formula, space group, functional, remark, result
In5 N2 P1 Sb2, #44, GGA-PBEsol, -, volume of the unit cell (Z = 2) 466.0 Å³; volume per atom 23.30 Å³
N2 O1 Ru4 Sn1, #187, GGA-PBEsol, -, volume of the unit cell 94.65 Å³; number of formula units Z 1; volume per atom 11.83 Å³
C2 Si1 Zr1, #160, MACE-MPA-0 (machine-learned potential), -, volume of the unit cell (hexagonal axes) 161.3 Å³; number of atoms in the cell 12
H2 N6 Ti1 Zr6, #166, r²SCAN, -, volume of the unit cell (hexagonal axes) 499.5 Å³; number of formula units Z 3
Hf1 Si1 Ta1, #62, MACE-MPA-0 (machine-learned potential), -, volume of the unit cell 209.4 Å³; number of atoms in the cell 12
PbHfO4, P2/c, r²SCAN+rVV10, -, volume of the unit cell (12 atoms) 154.4 Å³; volume per atom 12.87 Å³
Br4 Cl2 Te1 Tl2, #12, GGA-PBEsol, -, volume of the unit cell 553.4 Å³; number of atoms in the cell 18
Li1 Lu1 Tl6, #225, r²SCAN, -, volume of the unit cell 833.9 Å³; number of atoms in the cell 32
Ag1 Rh1 S2, #160, r²SCAN, -, "volume of the unit cell (hexagonal axes, Z = 3) 217.9 Å³"
C2 Ge3 Si3, #8, r²SCAN+SOC, -, volume of the unit cell 247.8 Å³; number of formula units Z 2; volume per atom 15.49 Å³
Au1 O2 Sc1, #194, r²SCAN, -, volume of the unit cell (8 atoms) 110.4 Å³
Mn1 Ni1 Rh1 Ta1, #119, r²SCAN, not the ground state, volume of the unit cell 111.2 Å³; number of atoms in the cell 8
Tb18YOs35Si36, C2, r²SCAN, -, volume of the unit cell 3037 Å³; number of formula units Z 2
Os1 Sc6 Te2, #189, r²SCAN+rVV10, -, volume of the unit cell 198.1 Å³; number of atoms in the cell 9
Ge2 Ir1 Ru1, #123, HSE, -, volume of the unit cell (Z = 1) 55.68 Å³
N5 Sc3 Y2, #71, MACE-MPA-0 (machine-learned potential), -, volume of the unit cell (20 atoms) 257.6 Å³
C1 Hf2 N2 Nb2, #44, GGA-PBEsol, -, volume of the unit cell 176.5 Å³; number of formula units Z 2; volume per atom 12.61 Å³
Cu1 Hg1 S1 Se1, #156, GGA-PBEsol, -, volume of the unit cell (8 atoms) 178.8 Å³
Cd1 Mg1 O6 Zn4, #8, MACE-MPA-0 (machine-learned potential), -, volume of the unit cell 312.5 Å³; number of formula units Z 2
Al2 In2 N1 P3, #156, GGA-PBEsol, -, volume of the unit cell (8 atoms) 162.3 Å³
Co2 Cu1 F8 Pb1, #65, r²SCAN+U, -, volume of the unit cell (Z = 2) 327.8 Å³
ordered AlTe0.25Se0.5S0.25, #6, r²SCAN+D3(BJ), -, volume of the unit cell 208.0 Å³; number of atoms in the cell 8
C1 Mn3 Os1 Ta2, #123, r²SCAN, -, volume of the unit cell 92.54 Å³; number of atoms in the cell 7
Heusler MgNi2In, Fm-3m, r²SCAN, -, volume of the unit cell 229.0 Å³; number of formula units Z 4
Na1 S1 Se1 Tb1, #160, r²SCAN, -, volume of the unit cell (hexagonal axes) 291.0 Å³; number of atoms in the cell 12
SbSe2, R-3m, rVV10, doubtful: it relaxed to a cell whose proportions differ from the given one's by over 8%, volume of the unit cell (hexagonal axes) 491.5 Å³; number of atoms in the cell 18; volume per atom 27.31 Å³
hcp Cu, #194, r²SCAN, -, volume of the unit cell (2 atoms) 22.91 Å³
F1 Tl1, #148, r²SCAN+rVV10, -, volume of the unit cell (hexagonal axes) 928.8 Å³; number of atoms in the cell 36
Ce3Ni2O6, I4/mmm, GGA-PBEsol, -, volume of the unit cell (22 atoms) 271.7 Å³; volume per atom 12.35 Å³
Cs1 Nb8 O16 Sr3, #11, r²SCAN, -, volume of the unit cell 788.5 Å³; number of formula units Z 2; volume per atom 14.08 Å³
K3 Se1 Ta1 Te3, #160, r²SCAN, -, "volume of the unit cell (hexagonal axes, 24 atoms) 914.2 Å³; volume per atom 38.09 Å³"
Ni1 Ru3, #44, SevenNet-0 (machine-learned potential), -, volume of the unit cell (8 atoms) 106.0 Å³; volume per atom 13.24 Å³